We ran PET-OMat-S (machine-learned potential) on TlGaAs2 (P4/mmm, no. 123) and found that its volume of the unit cell is 90.70 Å³, its number of atoms in the cell is 4 and its volume per atom is 22.67 Å³.
We ran MACE-MPA-0 (machine-learned potential) on Cu3Zn5O8 (Amm2, no. 38) and found that its conventional cell volume is 390.6 Å³ and its number of atoms in the cell is 32.
When CuCoAl2 (I4/mmm) is calculated with revPBE, the cell volume is 202.6 Å³, the number of formula units Z is 4 and the volume per atom is 12.66 Å³.
When Cs5Tl2Br12 (P-1, no. 2) is calculated with r2SCAN+rVV10, the cell volume V (Z = 1) is 797.8 Å³.
We ran r2SCAN+rVV10 on Ti5Co4Pt (P4/mmm, no. 123) and found that its conventional cell volume (10 atoms) is 136.7 Å³.
We ran DFT-PBEsol on Sr3Pb3Nb4S16 (C2/m, no. 12) and found that its cell volume V is 1376 Å³ and its number of formula units Z is 2.
When NpBr4 (I41/amd) is calculated with DFT-PBEsol, the volume of the unit cell is 595.1 Å³, the number of formula units Z is 4 and the volume per atom is 29.75 Å³.
When PbSi3C2Ge2 (Cmm2, no. 35) is calculated with DFT-r2SCAN, the conventional cell volume is 269.7 Å³ and the number of atoms in the cell is 16.
When Zn8SSe7 (P3m1, no. 156) is calculated with Stillinger-Weber (force field), the cell volume V is 358.6 Å³, the number of formula units Z is 1 and the volume per atom is 22.41 Å³.
When PdTeSe (P-3m1, no. 164) is calculated with HSE06+D3(BJ), the unit cell volume is 247.9 Å³ and the number of formula units Z is 4.
We ran DFT-PBEsol on Cu3Pb (I4/mmm, no. 139) and found that its cell volume (8 atoms) is 118.7 Å³.
We ran r2SCAN+rVV10 on HfNI (hafnium nitride iodide) (Pmmn, no. 59) and found that its unit cell volume is 142.4 Å³ and its number of formula units Z is 2.